{"compound": "PtCd₃", "space_group": "Pmmm, No. 47", "method": "DFT-r2SCAN", "resistivity at 300 K [μΩ cm]": 8.1}
{"compound": "NbNiAs", "space_group": "Pnma, No. 62", "method": "DFT-r2SCAN", "resistivity at 300 K [μΩ cm]": 32.0}
{"compound": "HfZrCSe", "space_group": "R3m, No. 160", "system": "on the lattice of HfZrCS", "method": "DFT-r2SCAN", "remark": "doubtful", "resistivity at 300 K [μΩ cm]": 28.8}
{"compound": "NiAs-type NiBi", "space_group": "P63/mmc", "method": "PBEsol + spin-orbit coupling", "resistivity at 300 K [μΩ cm]": 13.0}
{"compound": "CdZr", "space_group": "P4/nmm, No. 129", "method": "DFT-PBEsol", "resistivity at 300 K [μΩ cm]": 24.6}
{"compound": "Au₃Al", "space_group": "P-6m2, No. 187", "method": "DFT-PBEsol", "resistivity at 300 K [μΩ cm]": 9.4}
{"compound": "RuCuAl₆", "space_group": "Cmmm, No. 65", "method": "DFT-r2SCAN", "resistivity at 300 K [μΩ cm]": 14.4}
{"compound": "NiSi₂", "space_group": "Fm-3m, No. 225", "system": "+3.6% biaxial strain in the (111) plane", "method": "DFT-r2SCAN", "resistivity at 300 K [μΩ cm]": 12.4, "lab value": "unstrained NiSi2 (Fm-3m): resistivity 50 μΩ cm (approximate value, silicide formed at 750 C)"}